Computed values

hexagonal lithium arsenide (P6_3/mmc, No. 194) (with the lattice vectors of Li3P) was studied in DFT (r2SCAN), where its mean electron effective mass equals 0.28 m_e.

tetragonal Ge2C (P4_2/ncm, No. 138) was studied in DFT (r2SCAN), where its electronic permittivity by r2SCAN equals 10.47.

Ti2CSn MAX phase (P63/mmc) was studied in PET-MAD-S 1.6 (machine-learned potential), where its volume equals 15.0 Å³/atom.

Within hybrid DFT (HSE06), HfPdPb (F-43m) (on the lattice of HfPdSn) is found to have a calculated smallest direct gap of 1.732 eV.

orthorhombic Rh3Si2Te4 (Pbca, No. 61) was studied in r2SCAN+rVV10, where its net magnetic moment equals 0.00 μB/atom.

Experimentally, ZrSiTe (P4/nmm) has a density of 6.309 g/cm³ (tetragonal, X-ray density from lattice parameters). tetragonal zirconium silicon telluride (P4/nmm, No. 129) was studied in DFT-PBE, where its density equals 5.86 g/cm³, its energy above competing phases equals -37 meV/atom, its cohesive energy equals 5.21 eV/atom and its states at Fermi level equals 0.25 per eV per atom.

Within DFT (r2SCAN), rhombohedral CsAu3S2 (R-3m, No. 166) is found to have a density of 5.95 g/cm³, an energy above competing phases of 49 meV/atom and a cohesive energy of 3.33 eV/atom.

SrMn2O4 (Ama2) was studied in r2SCAN+U+rVV10, where its energy above competing phases equals 32 meV/atom.